Computed values

Formula	Symmetry	Method	Result
SnZnY	P6_3/mmc	PET-OMAD-S (machine-learned potential)	unit-cell volume (Z = 4) 266.2 Å³
Zn2SnO6C	P2/m	r2SCAN+rVV10	unit-cell volume 877.6 Å³; number of formula units Z 8